DFT results

Formula & Symmetry & Method & Remark & Result \\
\hline
rock-salt LiCl & Fm$\bar{3}$m & PBE & - & cell volume V 138.3 Å³; number of formula units Z 4; volume per atom 17.29 Å³ \\
AlIrMo & Imma & r2SCAN & - & cell volume V 175.8 Å³; number of atoms in the cell 12 \\
β-NaN$_{3}$ & - & PBEsol & - & cell volume V (hexagonal axes, 12 atoms) 175.7 Å³ \\
ZnNa$_{2}$SiO$_{4}$ & Pna2$_{1}$ & r2SCAN & - & cell volume V (Z = 4) 401.0 Å³; volume per atom 12.53 Å³ \\
Zr5CuPb3 & P63/mcm & EAM (force field) & doubtful: it relaxed to a cell whose proportions differ from the given one's by over 8% & cell volume V 472.3 Å³; number of atoms in the cell 18 \\
Fe$_{2}$SiO$_{4}$F & C2/m & r²SCAN+U & - & cell volume V (Z = 4) 401.3 Å³; volume per atom 12.54 Å³ \\
IrNiZrSc & F$\bar{4}$3m & r2SCAN & - & cell volume V (16 atoms) 267.7 Å³ \\
C$_{9}$H$_{4}$IN$_{3}$S$_{2}$ & P2$_{1}$/c & rVV10 & doubtful: it relaxed to a cell whose proportions differ from the given one's by over 8% & cell volume V 1024 Å³; number of atoms in the cell 76 \\
VAl4 & Cm & r2SCAN & - & cell volume V (Z = 6) 464.7 Å³; volume per atom 15.49 Å³ \\
Mg$_{3}$Pt & Pm$\bar{3}$m & EAM (force field) & - & cell volume V (4 atoms) 79.69 Å³; volume per atom 19.92 Å³ \\
SrSe$_{2}$C$_{2}$N$_{2}$ & C2/c & r²SCAN+rVV10 & - & cell volume V 565.3 Å³; number of atoms in the cell 28; volume per atom 20.19 Å³ \\
AgZnAu$_{10}$Sb$_{2}$ & I4/mmm & r2SCAN & - & cell volume V 545.8 Å³; number of atoms in the cell 28; volume per atom 19.49 Å³ \\
PtCaP & I4$_{1}$md & r2SCAN & - & cell volume V 707.8 Å³; number of formula units Z 12; volume per atom 19.66 Å³ \\
ThI₂Br₂ & I4₁md & r²SCAN+rVV10 & - & cell volume V 726.6 Å³; number of atoms in the cell 20 \\
AlInSe$_{3}$ & P6$_{3}$/mmc & SevenNet-0 (machine-learned potential) & - & cell volume V (Z = 2) 250.0 Å³; volume per atom 25.00 Å³ \\
MgAl2S4 & Pnma & r2SCAN & - & cell volume V 535.9 Å³; number of atoms in the cell 28 \\
As$_{4}$SO$_{7}$ & P$\bar{1}$ & SevenNet-0+D3(BJ) (machine-learned potential) & - & cell volume V (24 atoms) 381.4 Å³ \\
RuHfGe & Ima2 & r2SCAN & - & cell volume V 581.2 Å³; number of atoms in the cell 36 \\
Mn$_{3}$Cu$_{3}$Te$_{8}$ & R$\bar{3}$m & r2SCAN & - & cell volume V (hexagonal axes, 42 atoms) 1060 Å³; volume per atom 25.23 Å³ \\
gamma-MnO$_{2}$ & C2/m & PBEsol & not the ground state & cell volume V 172.0 Å³; number of formula units Z 6 \\
Mo$_{2}$Ba$_{3}$O$_{7}$ & I4/mmm & PBEsol & - & cell volume V (Z = 2) 343.5 Å³; volume per atom 14.31 Å³ \\
SrTaNO2 & Pmc21 & HSE06 & - & cell volume V 132.0 Å³; number of formula units Z 2 \\
HfCuMgO$_{4}$ & Imma & PBEsol & - & cell volume V (Z = 4) 321.2 Å³ \\
NbCdBr$_{6}$ & P312 & r²SCAN+rVV10 & - & cell volume V 240.6 Å³; number of atoms in the cell 8; volume per atom 30.08 Å³ \\
ScHBr$_{2}$ & P6$_{3}$/mmc & HSE06+D3 & - & cell volume V (Z = 2) 147.2 Å³ \\
YZn & Cmcm & r2SCAN & - & cell volume V (Z = 4) 187.5 Å³ \\
rock-salt CrN & Fm$\bar{3}$m & LDA & not the ground state; doubtful & cell volume V 64.29 Å³; number of formula units Z 4 \\
Rh$_{5}$Ge & C2/m & PET-MAD-S 1.6 (machine-learned potential) & - & cell volume V (Z = 2) 165.6 Å³ \\
chalcopyrite AlCuSe$_{2}$ & - & r2SCAN & - & cell volume V 345.8 Å³; number of atoms in the cell 16; volume per atom 21.61 Å³ \\
NiBaGe & Cmce & MACE-MPA-0 (machine-learned potential) & - & cell volume V (Z = 8) 616.8 Å³; volume per atom 25.70 Å³ \\
CaC$_{2}$ & P4$_{2}$/mnm & r2SCAN & - & cell volume V 103.2 Å³; number of formula units Z 2 \\
SnCo$_{2}$Hf & P4$_{2}$/mmc & PBEsol & - & cell volume V 237.6 Å³; number of atoms in the cell 16 \\